Simulation summary

Y₂C₂H₃ in C2/m
functional: r2SCAN meta-GGA
total magnetic moment: 0.00 μB/formula unit